crystal	symmetry	theory	E_f [eV per atom]
GeAsP	Pmc21	optB86b-vdW	-0.02
CuCrP2S6	Cc	DFT-PBE	-0.36
Cu2CdZrTe4	P-42m	DFT (r2SCAN)	-0.56
Co3F4	Fd-3m	r²SCAN+U	-1.52
Rb2AgInCl6 double perovskite	-	HSEsol	-1.51
CsCd4As2I3	C2	r²SCAN+rVV10	-0.60
kagome metal CsTi3Bi5	-	r²SCAN+rVV10	-0.39
CuMn2Te4	Fd-3m	DFT (r2SCAN)	-0.38
V4C2N	P63/mmc	DFT (r2SCAN)	-0.80
BiCoAsO6	P312	r²SCAN+U	-1.30
Li2BeSnSe4	Pc	r²SCAN+rVV10	-0.95
MgAl3Te4I	P-3m1	r²SCAN+rVV10	-0.65